Calculated properties

With DFT-r2SCAN, we obtain for AgMnSi2O6 (C2/c, No. 15) a unit cell volume (Z = 4) of 439.2 Å³ and a volume per atom of 10.98 Å³. Calculations on yttrium phosphide (YP) (Cmcm, No. 63) with SCAN yield a unit cell volume (8 atoms) of 178.5 Å³. Calculations on La4In5S13 (Pbam, No. 55) with SevenNet-0 (machine-learned potential) yield a unit cell volume of 1063 Å³, a number of formula units Z of 2 and a volume per atom of 24.16 Å³. With DFT-r2SCAN, we obtain for AgInTeSe (I212121, No. 24) a cell volume V (16 atoms) of 495.8 Å³. Calculations on Nb6AlGa (Pm-3) with DFT-PBEsol yield a unit cell volume of 135.1 Å³ and a number of formula units Z of 1. Calculations on In3AlAs4 (R3m) with WC yield a cell volume (hexagonal axes, 24 atoms) of 654.0 Å³ and a volume per atom of 27.25 Å³. With DFT-HSE06, we obtain for RuAgO3 (Pmmm, No. 47) a cell volume (5 atoms) of 59.89 Å³. Calculations on Ti3NO3 (R-3m, No. 166) with DFT-PBEsol yield a unit-cell volume (hexagonal axes) of 447.7 Å³ and a number of formula units Z of 6. With GFN1-xTB (tight binding), we obtain for zinc-blende InP (F-43m) a volume of the unit cell of 213.3 Å³ and a number of atoms in the cell of 8. With SevenNet-l3i5 (machine-learned potential), we obtain for Mo2Ni3P (P63/mmc) a volume of the unit cell (Z = 2) of 145.1 Å³. Calculations on austenite (iron) with MACE-MPA-0 (machine-learned potential) (remark: not the ground state) yield a unit cell volume (4 atoms) of 41.18 Å³. With rev-vdW-DF2, we obtain for Sn2SeI2 (R-3m, No. 166) a cell volume V (hexagonal axes) of 524.5 Å³, a number of atoms in the cell of 15 and a volume per atom of 34.97 Å³. Calculations on Na8Cr7WO16 (P2/m, No. 10) with r2SCAN+U yield a unit cell volume of 331.5 Å³ and a number of formula units Z of 1. With DFT-PBEsol, we obtain for TaRuIrRh (Pmmm, No. 47) a cell volume V of 57.50 Å³, a number of atoms in the cell of 4 and a volume per atom of 14.37 Å³. With DFT-PBEsol, we obtain for CuPt-ordered In2PAs (R3m, No. 160) a unit cell volume (hexagonal axes) of 321.5 Å³ and a number of formula units Z of 3. With DFT-r2SCAN, we obtain for Pt12Si5 (I4/m, No. 87) a unit-cell volume (34 atoms) of 501.8 Å³.